r2SCAN meta-GGA predicts that Hf6FeRu5 (space group Immm) has an occupation n_5d per Hf atom of 2.9, an occupied Hf 5d band centre relative to EF of -2.95 eV, an occupation n_3d per Fe atom of 6.9, an occupied Fe 3d band centre relative to EF of -1.69 eV, an occupation n_4d per Ru atom of 7.4 and an occupied Ru 4d band centre relative to EF of -2.88 eV.
r2SCAN meta-GGA predicts that PaIrSn (space group F-43m) has an occupation n_6d per Pa atom of 3.3, a mean energy of the filled protactinium 6d states measured from the valence band edge of -2.43 eV, an occupation n_5f per Pa atom of 1.4, a mean energy of the filled protactinium 5f states measured from the valence band edge of -1.57 eV, an occupation n_5d per Ir atom of 7.8 and a mean energy of the filled iridium 5d states measured from the valence band edge of -2.82 eV.
r2SCAN meta-GGA gives Y4PdSe2S (space group P2/m) an occupation n_4d per Y atom of 2.1, an occupied Y 4d band centre relative to EF of -3.09 eV, an occupation n_4d per Pd atom of 9.2, an occupied Pd 4d band centre relative to EF of -3.65 eV, an occupation n_4p per Se atom of 4.6 and an occupied Se 4p band centre relative to EF of -4.76 eV.
r2SCAN meta-GGA gives NiCuGa2 (space group Pnma) an occupation n_4p per Ga atom of 2.3 and an occupied Ga 4p band centre relative to EF of -4.30 eV.
r2SCAN+U+rVV10 predicts that RbSrMnCl5 (space group C2/c) has an occupation n_4p per Rb atom of 6.0, a mean energy of the filled rubidium 4p states measured from the valence band edge of -8.81 eV, an occupation n_3d per Mn atom of 5.2, a mean energy of the filled manganese 3d states measured from the valence band edge of -2.32 eV, an occupation n_3p per Cl atom of 5.7 and a mean energy of the filled chlorine 3p states measured from the valence band edge of -1.57 eV.
r2SCAN+rVV10 gives KMnTe2 (space group I-4m2) an occupation n_5p per Te atom of 4.9 and an occupied Te 5p band centre relative to EF of -1.95 eV.
r2SCAN meta-GGA predicts that Pd3Zn3Al2 (space group P-62m) has an occupation n_4d per Pd atom of 9.4, an occupied Pd 4d band centre relative to EF of -3.91 eV, an occupation n_3d per Zn atom of 10, an occupied Zn 3d band centre relative to EF of -7.76 eV, an occupation n_3p per Al atom of 2.6 and an occupied Al 3p band centre relative to EF of -4.04 eV.
r2SCAN meta-GGA gives double perovskite Sr2GdTaO6 an occupation n_2p per O atom of 5.0 and a mean energy of the filled oxygen 2p states measured from the valence band edge of -1.73 eV.
r2SCAN+rVV10 predicts that TlAgBiBr6 (space group P-31c) has an occupation n_6s per Tl atom of 1.7, an occupied Tl 6s band centre relative to EF of -4.34 eV, an occupation n_6p per Tl atom of 1.1, an occupation n_4d per Ag atom of 9.8, an occupied Ag 4d band centre relative to EF of -2.81 eV and an occupation n_6s per Bi atom of 2.0.
r2SCAN meta-GGA gives LaPdCd2 (space group Cmcm) an occupation n_4d per Cd atom of 9.9 and an occupied Cd 4d band centre relative to EF of -8.98 eV.
r2SCAN meta-GGA gives TmHfF7 (space group P21) an occupation n_5d per Tm atom of 0.9, a mean energy of the filled thulium 5d states measured from the valence band edge of -2.58 eV, an occupation n_5d per Hf atom of 1.4, a mean energy of the filled hafnium 5d states measured from the valence band edge of -2.89 eV, an occupation n_2p per F atom of 5.6 and a mean energy of the filled fluorine 2p states measured from the valence band edge of -1.77 eV.
r2SCAN meta-GGA predicts that ZrRuZn4 (space group F-43m) has an occupation n_4d per Zr atom of 3.5, a mean energy of the filled zirconium 4d states measured from the valence band edge of -2.63 eV, an occupation n_4d per Ru atom of 7.7, a mean energy of the filled ruthenium 4d states measured from the valence band edge of -2.12 eV, an occupation n_3d per Zn atom of 9.9 and a mean energy of the filled zinc 3d states measured from the valence band edge of -7.90 eV.
r2SCAN meta-GGA gives MgCu3 (space group Pm-3m) an occupation n_3d per Cu atom of 9.8 and an occupied Cu 3d band centre relative to EF of -3.20 eV.
r2SCAN meta-GGA gives V9Ir (space group C2/m) an occupation n_3d per V atom of 4.0, an occupied V 3d band centre relative to EF of -1.45 eV, an occupation n_5d per Ir atom of 7.9 and an occupied Ir 5d band centre relative to EF of -3.96 eV.
r2SCAN meta-GGA predicts that TiRu3O8 (space group Immm) has an occupation n_3d per Ti atom of 1.9, an occupied Ti 3d band centre relative to EF of -4.72 eV, an occupation n_4d per Ru atom of 5.9, an occupied Ru 4d band centre relative to EF of -3.70 eV, an occupation n_2p per O atom of 4.8 and an occupied O 2p band centre relative to EF of -4.72 eV.
r2SCAN meta-GGA predicts that K4Hf5O12 (space group P-3m1) has an occupation n_3p per K atom of 6.0, a mean energy of the filled potassium 3p states measured from the valence band edge of -11.92 eV, an occupation n_5d per Hf atom of 1.8, a mean energy of the filled hafnium 5d states measured from the valence band edge of -3.11 eV, an occupation n_2p per O atom of 5.0 and a mean energy of the filled oxygen 2p states measured from the valence band edge of -2.22 eV.